Computed values

Calculations on Hf2Zr2CrN5 [Immm] (spins ferromagnetic) with r²SCAN yield a magnetization M of 0.29 μ_B/atom.
With SCAN+rVV10, we obtain for HfCrRuAl [F-43m] (spins up-up-down-down) a magnetization M of 0.00 μ_B/atom.
Calculations on LaCr4Se8 [R-3m] with r²SCAN yield a magnetization M of 0.85 μ_B/atom.
Calculations on rubidium niobate [P4mm] with r2SCAN+rVV10 yield a magnetization M of 0.00 μ_B/atom.
With r²SCAN, we obtain for pyrochlore lanthanum cerate a magnetization M of 0.00 μ_B/atom.
Calculations on NaY2Te3 [Immm] with r2SCAN+rVV10 yield a magnetization M of 0.00 μ_B/atom.
Calculations on the (001) surface of wolframite-type FeVO4 [P2/c] (7.1 Å film) with PBEsol+U (remark: not the ground state) yield a magnetization M of 0.83 μ_B/atom.
With LDA, we obtain for B2 TiCo (+6.75% shear, axes [001] and [110]) a magnetization M of 0.00 μ_B/atom.
With rev-vdW-DF2, we obtain for H2FeO2 [C2/m] (constrained to the H2MnO2 lattice) a magnetization M of 0.00 μ_B/atom.
Calculations on Li2Pd2H [Cmce] with PBEsol yield a magnetization M of 0.00 μ_B/atom.
Calculations on RbCe(SO4)2·H2O [P2_1/c] with r2SCAN+U yield a magnetization M of 0.07 μ_B/atom.
With r²SCAN, we obtain for Mn3GaVSe8 [R3m] a magnetization M of 0.00 μ_B/atom.